Computed values

Within DFT-HSE06, Li$_2$SiTeSe$_2$ (Cmc2$_1$) is found to have a volume of the unit cell (24 atoms) of 601.5 Å³.
magnesium antimonide (Mg$_3$Sb) (Pm$\bar{3}$m) was studied in DFT (LDA), where its volume of the unit cell (Z = 1) equals 86.02 Å³ and its volume per atom equals 21.51 Å³.
HfZrRuPtSb$_2$ (Pmm2) was studied in DFT-r2SCAN, where its volume of the unit cell (6 atoms) equals 126.5 Å³.
Ta4SnC2As (P-6m2) was studied in DFT (LDA), where its volume of the unit cell equals 115.0 Å³ and its number of formula units Z equals 1.